AMSET without the carriers' screening of phonons (r2SCAN's bands fitted to HSE06's, with spin-orbit coupling) run on Ba2YMgSb3 (P63/mmc), temperature: 600, bands: hse06, carriers: electrons, doping: 19 finished: S (AMSET, ne = 10¹⁹ cm⁻³, T = 600 K) = -325 μV/K, peak n-type thermoelectric power factor S²σ at 600 K from AMSET = 12.6 μW/(cm K²), AMSET power factor at 600 K and optimal electron doping along the most favourable axis = 18.1 μW/(cm K²), AMSET n-type PF_best/PF_worst at 600 K and the optimal doping for the best axis = 12.5, maximum n-type thermoelectric figure of merit at 600 K for an assumed κL = 0.54